Calculated properties

- TcRb2I2Cl4 (I4/mmm, no. 139): r2SCAN+rVV10 sizes of spin moments (with spin-orbit coupling, Tc) 2.07 μB
- Pu3U2O10 (C2/m, no. 12): r2SCAN+U formation energy -3.69 eV/atom
- CaInBi4 (Cmcm): r2SCAN+rVV10 resistivity times mean free path along worst axis 17.3 ×10⁻¹⁶ Ω m²
- InMnVBr6 (P312): GGA-PBEsol density of states within about 0.2 eV of the Fermi level 0.631 states/eV per atom, spin polarisation near the Fermi level 99.97 %, shear modulus (Hill average) 8.94 GPa, Young's modulus (Hill average) 22.93 GPa, elastic constant C11 42.78 GPa, elastic constant C12 18.11 GPa
- tetragonal CrB: r2SCAN meta-GGA mean linear thermal expansion (1000 K) 9.9 ppm/K, mean linear thermal expansion (1300 K) 10.4 ppm/K
- CaPd4Au8 (I4/mmm): r2SCAN meta-GGA resistivity times mean free path along worst axis 17.2 ×10⁻¹⁶ Ω m²
- YCa5 (P4/mmm, no. 123): r2SCAN meta-GGA density 1.95 g/cm³
- Sr3V2O8 (C2), (100) surface, 8.7 Å film: GGA-PBEsol surface ionization energy 5.85 eV
- Sr2AgAuO4 (C2/m): MACE-MPA-0 (machine-learned potential) formation energy -1.66 eV/atom
- Tl2Ac2Ti3O10 (I4/mmm): HSE06 hybrid DFT calculated least direct gap 3.52 eV, calculated band gap with spin-orbit coupling 2.55 eV, calculated least direct gap with spin-orbit coupling 3.45 eV
- MnTeI (Pmmn, no. 59): r2SCAN+rVV10 states at Fermi level with spin-orbit coupling 0.52 per eV per atom
- Ta3RuS8 (Imm2, no. 44): r2SCAN+rVV10 states at Fermi level with spin-orbit coupling 0.23 per eV per atom, cohesive energy with spin-orbit coupling 5.59 eV/atom
- AlNiGd(10-10) surface (P-62m, no. 189): r2SCAN meta-GGA surface energy 1.48 J/m2
- CoCeRbF6 (Imma, no. 74): r2SCAN+U largest spin moment within a sphere 2.63 μB, mean spin splitting in the top 1 eV of filled states 0.001 eV, mean spin splitting in the bottom 1 eV of empty states 0.003 eV, best other order less best altermagnet 0.0 meV per magnetic atom
- InN, -0.8% axial strain in the [11-20] direction: r2SCAN meta-GGA lattice constant a 3.549 Å, lattice constant c 5.733 Å, density 6.881 g/cm³, mean distance to the nearest neighbour 2.158 Å, shortest distance from N to its first shell of neighbours 2.158 Å, longest distance from N to its first shell of neighbours 2.169 Å; vs measured: unstrained InN (P63mc): density 6.81 g/cm³ (298 K); unstrained InN (wurtzite, P63mc): a = 3.548 Å (298 K)
- Sc2CI2 (P-3m1, no. 164): r2SCAN+D4 net magnetic moment 0.00 μB/atom